DFT-r2SCAN run on Sr2Pd4Si3 (Cmce) finished: conventional cell volume (36 atoms) = 659.9 Å³
rev-vdW-DF2 run on ScB3N4 (C2/m, No. 12) finished: cell volume V = 320.3 Å³, number of atoms in the cell = 32, volume per atom = 10.01 Å³
DFT-PBEsol run on Ag4Pt5 (I4/mmm, No. 139) finished: unit cell volume (18 atoms) = 281.4 Å³
DFT-r2SCAN run on Ba3Te (C2/m, No. 12) finished: volume of the unit cell (Z = 2) = 474.5 Å³